DFT-r2SCAN run on tetragonal PdS finished: average partial charge on palladium by Bader partitioning = 0.40 e, average partial charge on sulfur by Bader partitioning = -0.40 e
r²SCAN+rVV10 run on C15H10Cl3HgN3O (P-1) finished: average partial charge on mercury by Bader partitioning = 0.90 e, average partial charge on carbon by Bader partitioning = 0.28 e, average partial charge on oxygen by Bader partitioning = -1.23 e, average partial charge on nitrogen by Bader partitioning = -1.31 e, average partial charge on hydrogen by Bader partitioning = 0.13 e, average partial charge on chlorine by Bader partitioning = -0.41 e
r²SCAN+rVV10 run on CuAlP2S6 (R3) finished: average partial charge on copper by Bader partitioning = 0.55 e, average partial charge on aluminum by Bader partitioning = 2.32 e, average partial charge on phosphorus by Bader partitioning = 1.19 e, average partial charge on sulfur by Bader partitioning = -0.87 e
DFT-r2SCAN run on Bi6O5F8 (P1) finished: average partial charge on bismuth by Bader partitioning = 2.11 e, average partial charge on oxygen by Bader partitioning = -1.25 e, average partial charge on fluorine by Bader partitioning = -0.80 e
DFT-r2SCAN run on Ti3Rh4Al8 (Fm-3m) finished: average partial charge on titanium by Bader partitioning = 1.30 e, average partial charge on rhodium by Bader partitioning = -4.12 e, average partial charge on aluminum by Bader partitioning = 1.57 e
DFT-r2SCAN run on Sr3Mg2Ga9 (Immm) finished: average partial charge on strontium by Bader partitioning = 1.30 e, average partial charge on magnesium by Bader partitioning = 1.46 e, average partial charge on gallium by Bader partitioning = -0.76 e
DFT-r2SCAN run on SrCaRhCu (Amm2) finished: average partial charge on strontium by Bader partitioning = 1.24 e, average partial charge on calcium by Bader partitioning = 1.30 e, average partial charge on rhodium by Bader partitioning = -1.62 e, average partial charge on copper by Bader partitioning = -0.92 e
DFT-r2SCAN run on alpha-Y2TiO5 finished: average partial charge on yttrium by Bader partitioning = 2.26 e, average partial charge on titanium by Bader partitioning = 2.28 e, average partial charge on oxygen by Bader partitioning = -1.36 e
DFT-r2SCAN run on YbFeRhGe2 (I-4m2) finished: average partial charge on ytterbium by Bader partitioning = 1.46 e, average partial charge on iron by Bader partitioning = 0.33 e, average partial charge on rhodium by Bader partitioning = -0.78 e, average partial charge on germanium by Bader partitioning = -0.50 e
DFT-r2SCAN run on HfTiAs2 (P63mc) finished: average partial charge on hafnium by Bader partitioning = 1.70 e, average partial charge on titanium by Bader partitioning = 1.45 e, average partial charge on arsenic by Bader partitioning = -1.57 e
r²SCAN+rVV10 run on Ba5La3S8 (R-3m) finished: average partial charge on barium by Bader partitioning = 1.33 e, average partial charge on lanthanum by Bader partitioning = 1.76 e, average partial charge on sulfur by Bader partitioning = -1.49 e
r²SCAN+rVV10 run on C15H6F4Hg2N2O (P21) finished: average partial charge on mercury by Bader partitioning = 0.77 e, average partial charge on carbon by Bader partitioning = 0.31 e, average partial charge on oxygen by Bader partitioning = -1.18 e, average partial charge on nitrogen by Bader partitioning = -1.38 e, average partial charge on hydrogen by Bader partitioning = 0.08 e, average partial charge on fluorine by Bader partitioning = -0.68 e